Calculated properties

* Fe3Ni5 (P4/mmm): PET-OMat-S (machine-learned potential) conventional cell volume (8 atoms) 88.59 Å³, volume per atom 11.07 Å³
* Ga2Sr2Se (R-3m): r2SCAN+rVV10 cell volume (hexagonal axes) 819.3 Å³, number of atoms in the cell 30, volume per atom 27.31 Å³
* AlB2-type niobium diboride: B3LYP unit cell volume (Z = 1) 28.05 Å³
* CoPtIr2Ge2Si6 (Pm): r2SCAN+rVV10 volume of the conventional unit cell 181.4 Å³, number of atoms in the cell 12
* Au3AgTa4Zr4 (I4mm): DFT-HSE06 volume of the conventional unit cell 460.5 Å³, number of formula units Z 2
* Rb3AgO4NF (P-6): DFT-r2SCAN cell volume 207.5 Å³, number of formula units Z 1
* K3ClBr2 (P-6m2): DFT-PBEsol cell volume V (Z = 1) 201.9 Å³, volume per atom 33.65 Å³
* MoW3Te8 (Pm): PBE+D3(BJ) unit cell volume 295.4 Å³, number of formula units Z 1
* dicopper tin trisulfide (Cu2SnS3) (Cm): DFT-PBEsol unit cell volume 471.4 Å³, number of formula units Z 4, volume per atom 19.64 Å³
* Pt3Ti (Pmmn): SOGGA volume of the conventional unit cell (Z = 2) 117.4 Å³, volume per atom 14.68 Å³
* Ga2RhO6 (Pnnm): PET-OMat-S (machine-learned potential) unit cell volume 199.8 Å³, number of atoms in the cell 18, volume per atom 11.10 Å³
* Rh3LaB2 (P6/mmm): DFT-r2SCAN unit-cell volume (Z = 1) 81.90 Å³, volume per atom 13.65 Å³
* MnFe3PtB4 (P42mc): DFT-r2SCAN unit cell volume (Z = 2) 164.5 Å³
* anatase (titanium(IV) oxide): DFT-r2SCAN cell volume 137.5 Å³, number of atoms in the cell 12
* B4N3As (Amm2): PET-OMAD-S (machine-learned potential) unit cell volume 124.3 Å³, number of atoms in the cell 16
* NbWRuNi5 (Pmm2): PET-OMat-S (machine-learned potential) unit cell volume (Z = 1) 101.0 Å³
* MnBeGe (P4/nmm): DFT-r2SCAN unit cell volume (Z = 2) 79.26 Å³
* Ti4LaSr3N8 (Pmm2): DFT-r2SCAN volume of the unit cell (16 atoms) 229.1 Å³, volume per atom 14.32 Å³
* VWCN (Pmn21): PET-OMAD-S (machine-learned potential) unit-cell volume 75.32 Å³, number of formula units Z 2, volume per atom 9.415 Å³
* rock-salt NaCl (Fm-3m): BLYP cell volume V (8 atoms) 191.2 Å³, volume per atom 23.90 Å³
* PtCo2Hf8 (C2/m): DFT-r2SCAN unit cell volume 426.6 Å³, number of formula units Z 2
* pyrochlore Zr2Lu2O7 (Fd-3m): MACE-MPA-0 (machine-learned potential) unit cell volume (88 atoms) 1143 Å³
* divanadium pentoxide (V2O5) (Fdd2): r2SCAN+U cell volume V 1017 Å³, number of formula units Z 8, volume per atom 18.16 Å³
* LaTiFe2Ge2 (P-3m1): BEEF-vdW volume of the unit cell (6 atoms) 104.9 Å³, volume per atom 17.48 Å³
* ZnGaSnBi3 (Imm2): BEEF-vdW volume of the unit cell (12 atoms) 439.4 Å³
* ZrGe2O6 (Cm): OFR2 cell volume 197.2 Å³, number of formula units Z 2
* TaNi16Sr15O48 (P1): r2SCAN+U volume of the conventional unit cell (Z = 1) 973.6 Å³
* SnGaBa (P-6m2): DFT-r2SCAN unit cell volume 95.46 Å³, number of formula units Z 1
* Ca5TeSe4 (I4/m): r2SCAN+rVV10 unit cell volume 540.6 Å³, number of formula units Z 2, volume per atom 27.03 Å³
* NiTiP (Pnma): DFT-r2SCAN unit cell volume (12 atoms) 147.6 Å³, volume per atom 12.30 Å³
* Sc2CuAgSe4 (I-42m): vdW-DF-cx cell volume V (Z = 2) 404.9 Å³
* AsSbSTe2 (C2/m): PBE+D3(BJ) conventional cell volume (20 atoms) 537.5 Å³